Calculated properties

compound; space group; method; remark; result
FrPbBi; Imm2; PBEsol; -; volume of the conventional unit cell (12 atoms) 492.0 Å³
BaSr4Tl5; P4/mmm; r²SCAN; -; "unit cell volume (10 atoms) 351.0 Å³; volume per atom 35.10 Å³"
TiTa4NbC6; P3m1; optB86b-vdW; -; "cell volume V 131.8 Å³; number of formula units Z 1; volume per atom 10.98 Å³"
Hg2ZnSeTe2; I-4m2; HSE06; -; unit cell volume (12 atoms) 374.2 Å³
Zr7Pd16Ga8Bi; Fm-3m; r²SCAN; -; "unit cell volume 2144 Å³; number of atoms in the cell 128; volume per atom 16.75 Å³"
cubic germanium telluride; -; r²SCAN+rVV10; -; cell volume V (8 atoms) 211.0 Å³
Rb3NbTe4; Cmc21; r²SCAN+rVV10; -; "unit cell volume 1347 Å³; number of atoms in the cell 32"
ZnMoTeO6; P21212; HSE06; -; "cell volume V 246.6 Å³; number of atoms in the cell 18"
Sr2SnP2; Cmc21; PBEsol; -; "conventional cell volume 534.0 Å³; number of formula units Z 4"
Sr2TiSnO6; I4/m; AM05; -; "unit-cell volume (Z = 2) 252.1 Å³; volume per atom 12.60 Å³"
Mn4CP; I422; SevenNet-l3i5 (machine-learned potential); -; "conventional cell volume 121.0 Å³; number of formula units Z 2; volume per atom 10.08 Å³"
Mg4LaGe3; P4/mmm; PBEsol; -; "cell volume (8 atoms) 173.3 Å³; volume per atom 21.66 Å³"
TiHfV2N4; P3m1; BEEF-vdW; -; "unit cell volume 92.49 Å³; number of formula units Z 1"
In5Zn; Pmma; PBEsol; -; conventional cell volume (12 atoms) 288.3 Å³
HoFe3B2; P6/mmm; r²SCAN; doubtful; cell volume (6 atoms) 68.02 Å³
Ga4Se3S; P3m1; PBE+D3(BJ); -; "conventional cell volume 190.3 Å³; number of formula units Z 1"